Simulation summary

crystal  space group  method  result
ZrMgAs₂  #141  r2SCAN  cell volume V (16 atoms) 333.0 Å³
HfGeSi₂O₈  #4  MACE-MPA-0 (machine-learned potential)  cell volume V (Z = 2) 440.0 Å³; volume per atom 18.33 Å³